amorphous Si40N40O20, fluorine on the oxygen site (FO) by HSE06 (remark: this method failed its lab check in oxides; a learned potential made the glass) → standard deviation of the thermodynamic transition level ε(+1/0) with respect to the VBM, over sites 0.68 eV
PuPtH6 (R-3m, no. 166) by r2SCAN → plasma frequency 1.56 eV, rms electron group velocity at EF 1.93 ×10⁵ m/s, figure of merit ρ0λ 47.0 ×10⁻¹⁶ Ω m², minimum plasma frequency 1.42 eV, ħω_p (max) 1.62 eV, figure of merit ρλ along the optimal transport axis 44.4 ×10⁻¹⁶ Ω m²
Bi3O2S3 (I4/mmm, no. 139), hydrogen interstitial defect (H_i) by HSE06 → (0/+) defect level above the top of the valence band 0.84 eV, donor ionization energy (0/+) 0.00 eV
AgCuGa2Se4 (I-42m) by r2SCAN → formation enthalpy -0.53 eV atom⁻¹
C10H14Cl3NO5 (P21) by r2SCAN+rVV10 → CBM effective mass 8.70 mₑ
a-Y0.8Mg0.2O1.4/gallium nitride interface by r2SCAN with hybrid band edges (remark: a learned potential made the glass) → valence-band offset ΔEv (barrier for holes from GaN into Y0.8Mg0.2O1.4) 1.029 eV
full-Heusler ScPd2Sn by SevenNet-l3i5 (machine-learned potential) → formation enthalpy -0.87 eV atom⁻¹
ordered ZnGa2.25Al2.75 (Cmmm, no. 65) by r2SCAN → reflectance trough wavelength 660 nm, reflectivity at the bottom of the spectral dip 85 %
tetragonal dysprosium oxytelluride (101)/trigonal magnesium iodide (0001) by r2SCAN+rVV10 with HSE06 band edges (remark: 4f levels left out) → valence band offset of Dy2O2Te with respect to MgI2 3.67 eV, conduction band offset of Dy2O2Te with respect to MgI2 1.20 eV
melilite-type Ba2ZnGe2O7 by HSE06 → high-frequency dielectric constant 2.98, optical refractive index 1.73, Δn 0.013, below-gap reflectance 0.071, electronic part of the polarisability (αel) 18.5 Å³ per formula unit [observed: refractive index 1.764 (at 589 nm, greatest principal value)]
Pt6GaGe (I-42m, no. 121), biaxial ε∥ = -1.6%, (001) plane by r2SCAN → lattice parameter a 5.427 Å, c-axis length 8.121 Å, density ρ 18.23 g/cm^3, average distance from each atom to its closest neighbor 2.555 Å, shortest Ge nearest-neighbour distance 2.493 Å, distance from germanium to the furthest atom in its first coordination sphere 3.123 Å
CsTlSnCl5Br (Imm2, no. 44) by r2SCAN (remark: without LO-TO splitting) → ω_max(Γ) 300 cm-1